Calculated properties

According to GGA-PBEsol, ceria (CeO2) (+2% [111] uniaxial strain) has a computed band gap of 1.94 eV. When unstrained CeO2 (Fm-3m) is measured, the band gap is 3.19 eV.

According to HSE, post-aragonite SrCO3 has a computed least direct gap of 6.75 eV.